{"formula": "K2SnO3", "sg": "Pnma", "case": "119Sn Mössbauer spectrum", "xc": "r²SCAN", "Sn isomer shift δ (vs. CaSnO3 or SnO2) [mm/s]": 0.48, "quadrupolar splitting for Sn [mm/s]": 0.70, "electric field gradient (EFG) V_zz at tin nuclei [×10²¹ V/m²]": -8.08, "(V_xx − V_yy)/V_zz at the Sn site": 0.49}
{"formula": "NiSnS", "sg": "Pca21", "case": "119Sn Mössbauer parameters", "xc": "r²SCAN", "Sn isomer shift δ (vs. CaSnO3 or SnO2) [mm/s]": 2.22, "quadrupolar splitting for Sn [mm/s]": -1.27, "electric field gradient (EFG) V_zz at tin nuclei [×10²¹ V/m²]": 15.0, "(V_xx − V_yy)/V_zz at the Sn site": 0.33}
{"formula": "cubic CsSnI3", "sg": "Pm-3m", "case": "119Sn Mössbauer spectrum", "xc": "r²SCAN+rVV10", "Sn isomer shift δ (vs. CaSnO3 or SnO2) [mm/s]": 3.78, "quadrupolar splitting for Sn [mm/s]": 0.00}
{"formula": "Sr2SnBi4", "sg": "I4/mmm", "case": "119Sn Mössbauer parameters", "xc": "r²SCAN+rVV10", "Sn isomer shift δ (vs. CaSnO3 or SnO2) [mm/s]": 2.83, "quadrupolar splitting for Sn [mm/s]": -1.44, "electric field gradient (EFG) V_zz at tin nuclei [×10²¹ V/m²]": 17.4, "(V_xx − V_yy)/V_zz at the Sn site": 0.00}
{"formula": "CaIn2SnBr6", "sg": "R3", "case": "119Sn Mössbauer parameters", "xc": "r²SCAN+rVV10", "Sn isomer shift δ (vs. CaSnO3 or SnO2) [mm/s]": 4.25, "quadrupolar splitting for Sn [mm/s]": -0.12, "electric field gradient (EFG) V_zz at tin nuclei [×10²¹ V/m²]": 1.44, "(V_xx − V_yy)/V_zz at the Sn site": 0.00}
{"formula": "La3Zn3Sn2", "sg": "Cmcm", "case": "119Sn Mössbauer parameters", "xc": "r²SCAN", "Sn isomer shift δ (vs. CaSnO3 or SnO2) [mm/s]": 1.78, "quadrupolar splitting for Sn [mm/s]": 0.68, "electric field gradient (EFG) V_zz at tin nuclei [×10²¹ V/m²]": -7.40, "(V_xx − V_yy)/V_zz at the Sn site": 0.82}
{"formula": "SrSn2", "sg": "P-3m1", "case": "119Sn Mössbauer parameters", "xc": "r²SCAN", "Sn isomer shift δ (vs. CaSnO3 or SnO2) [mm/s]": 2.11, "quadrupolar splitting for Sn [mm/s]": 0.62, "electric field gradient (EFG) V_zz at tin nuclei [×10²¹ V/m²]": -7.52, "(V_xx − V_yy)/V_zz at the Sn site": 0.00}
{"formula": "stannite Ag2CdSnSe4", "case": "119Sn Mössbauer parameters", "xc": "r²SCAN+rVV10", "Sn isomer shift δ (vs. CaSnO3 or SnO2) [mm/s]": 1.68, "quadrupolar splitting for Sn [mm/s]": -0.04, "electric field gradient (EFG) V_zz at tin nuclei [×10²¹ V/m²]": 0.49, "(V_xx − V_yy)/V_zz at the Sn site": 0.00}
{"formula": "PtSn3S8", "sg": "R-3m", "case": "119Sn Mössbauer parameters", "xc": "r²SCAN+rVV10", "Sn isomer shift δ (vs. CaSnO3 or SnO2) [mm/s]": 1.19, "quadrupolar splitting for Sn [mm/s]": -0.38, "electric field gradient (EFG) V_zz at tin nuclei [×10²¹ V/m²]": 4.40, "(V_xx − V_yy)/V_zz at the Sn site": 0.42}
{"formula": "AgAu9Sn2", "sg": "P-1", "case": "119Sn Mössbauer parameters", "xc": "r²SCAN", "Sn isomer shift δ (vs. CaSnO3 or SnO2) [mm/s]": 2.44, "quadrupolar splitting for Sn [mm/s]": -1.19, "electric field gradient (EFG) V_zz at tin nuclei [×10²¹ V/m²]": 12.6, "(V_xx − V_yy)/V_zz at the Sn site": 0.92}
{"formula": "SrGaSn", "sg": "P-6m2", "case": "119Sn Mössbauer parameters", "xc": "r²SCAN", "Sn isomer shift δ (vs. CaSnO3 or SnO2) [mm/s]": 1.81, "quadrupolar splitting for Sn [mm/s]": 0.85, "electric field gradient (EFG) V_zz at tin nuclei [×10²¹ V/m²]": -10.3, "(V_xx − V_yy)/V_zz at the Sn site": 0.00}
{"formula": "Y4SnTeSe2", "sg": "P2/m", "case": "119Sn Mössbauer spectrum", "xc": "r²SCAN+rVV10", "Sn isomer shift δ (vs. CaSnO3 or SnO2) [mm/s]": 1.85, "quadrupolar splitting for Sn [mm/s]": 0.02, "electric field gradient (EFG) V_zz at tin nuclei [×10²¹ V/m²]": -0.29, "(V_xx − V_yy)/V_zz at the Sn site": 0.58}
{"formula": "Rb3SnSb3", "sg": "Cm", "case": "119Sn Mössbauer parameters", "xc": "r²SCAN+rVV10", "Sn isomer shift δ (vs. CaSnO3 or SnO2) [mm/s]": 2.38, "quadrupolar splitting for Sn [mm/s]": 1.32, "electric field gradient (EFG) V_zz at tin nuclei [×10²¹ V/m²]": -15.5, "(V_xx − V_yy)/V_zz at the Sn site": 0.35}
{"formula": "PrAuSn", "sg": "P63/mmc", "case": "119Sn Mössbauer spectrum", "xc": "r²SCAN", "Sn isomer shift δ (vs. CaSnO3 or SnO2) [mm/s]": 1.68, "quadrupolar splitting for Sn [mm/s]": 0.48, "electric field gradient (EFG) V_zz at tin nuclei [×10²¹ V/m²]": -5.81, "(V_xx − V_yy)/V_zz at the Sn site": 0.00}
{"formula": "Ag3Sn", "sg": "Imm2", "case": "119Sn Mössbauer parameters", "xc": "r²SCAN", "Sn isomer shift δ (vs. CaSnO3 or SnO2) [mm/s]": 2.20, "quadrupolar splitting for Sn [mm/s]": -0.58, "electric field gradient (EFG) V_zz at tin nuclei [×10²¹ V/m²]": 6.11, "(V_xx − V_yy)/V_zz at the Sn site": 0.94}
{"formula": "Au4Sn2GeBi", "sg": "I4/mmm", "case": "119Sn Mössbauer parameters", "xc": "r²SCAN", "Sn isomer shift δ (vs. CaSnO3 or SnO2) [mm/s]": 2.42, "quadrupolar splitting for Sn [mm/s]": 0.21, "electric field gradient (EFG) V_zz at tin nuclei [×10²¹ V/m²]": -2.57, "(V_xx − V_yy)/V_zz at the Sn site": 0.00}
{"formula": "ScTiSnC", "sg": "P-3m1", "case": "119Sn Mössbauer parameters", "xc": "r²SCAN", "Sn isomer shift δ (vs. CaSnO3 or SnO2) [mm/s]": 2.15, "quadrupolar splitting for Sn [mm/s]": 2.74, "electric field gradient (EFG) V_zz at tin nuclei [×10²¹ V/m²]": -33.1, "(V_xx − V_yy)/V_zz at the Sn site": 0.00}
{"formula": "Co10SnB3", "sg": "Fm-3m", "case": "119Sn Mössbauer spectrum", "xc": "r²SCAN", "Sn isomer shift δ (vs. CaSnO3 or SnO2) [mm/s]": 1.24, "quadrupolar splitting for Sn [mm/s]": 0.00}
{"formula": "Tl2SnTeSe5", "sg": "Cmc21", "case": "119Sn Mössbauer parameters", "xc": "r²SCAN+rVV10", "Sn isomer shift δ (vs. CaSnO3 or SnO2) [mm/s]": 1.64, "quadrupolar splitting for Sn [mm/s]": 0.75, "electric field gradient (EFG) V_zz at tin nuclei [×10²¹ V/m²]": -8.76, "(V_xx − V_yy)/V_zz at the Sn site": 0.44}
{"formula": "HoIrSn", "sg": "P-62m", "case": "119Sn Mössbauer parameters", "xc": "r²SCAN", "Sn isomer shift δ (vs. CaSnO3 or SnO2) [mm/s]": 1.61, "quadrupolar splitting for Sn [mm/s]": 0.36, "electric field gradient (EFG) V_zz at tin nuclei [×10²¹ V/m²]": -3.87, "(V_xx − V_yy)/V_zz at the Sn site": 0.92}
{"formula": "LaAuSnTe3", "sg": "Cmcm", "case": "119Sn Mössbauer parameters", "xc": "r²SCAN+rVV10", "Sn isomer shift δ (vs. CaSnO3 or SnO2) [mm/s]": 3.69, "quadrupolar splitting for Sn [mm/s]": -0.40, "electric field gradient (EFG) V_zz at tin nuclei [×10²¹ V/m²]": 4.43, "(V_xx − V_yy)/V_zz at the Sn site": 0.76}
{"formula": "ScZr2Sn", "sg": "Cmcm", "case": "119Sn Mössbauer spectrum", "xc": "r²SCAN", "Sn isomer shift δ (vs. CaSnO3 or SnO2) [mm/s]": 1.72, "quadrupolar splitting for Sn [mm/s]": 0.37, "electric field gradient (EFG) V_zz at tin nuclei [×10²¹ V/m²]": -4.47, "(V_xx − V_yy)/V_zz at the Sn site": 0.17}
{"formula": "MgRhSn", "sg": "F-43m", "case": "119Sn Mössbauer parameters", "xc": "r²SCAN", "Sn isomer shift δ (vs. CaSnO3 or SnO2) [mm/s]": 1.74, "quadrupolar splitting for Sn [mm/s]": 0.00}
{"formula": "FrSnSb", "sg": "P63mc", "case": "119Sn Mössbauer parameters", "xc": "r²SCAN+rVV10", "Sn isomer shift δ (vs. CaSnO3 or SnO2) [mm/s]": 2.47, "quadrupolar splitting for Sn [mm/s]": 1.04, "electric field gradient (EFG) V_zz at tin nuclei [×10²¹ V/m²]": -12.6, "(V_xx − V_yy)/V_zz at the Sn site": 0.00}